Calculated properties

Calculations on Li3TaS4 (P-43m, no. 215) with r2SCAN meta-GGA yield a r2SCAN gap without the coupling of 3.52 eV.